When EuI4La (space group C2/c) (at 600 K) is calculated with r²SCAN+rVV10, the lattice thermal conductivity is 0.42 W/(m·K), the phonon thermal conductivity of the isotopically pure crystal is 0.42 W/(m·K), the κL at 100 nm grain size is 0.39 W/(m·K), the lattice thermal diffusivity is 0.39 mm²/s, the constant-volume volumetric heat capacity ρc_v is 1.08 MJ/(m³ K) and the anharmonic phonon line width in % of frequency (heat-capacity-weighted average) is 6.7.
When Al5Rh4Ta(110) surface (space group P4/mmm) (8.3 Å film) is calculated with r²SCAN+SOC, the electronic DOS in a window of about ±0.2 eV centered on the Fermi energy is 0.461 states/eV per atom.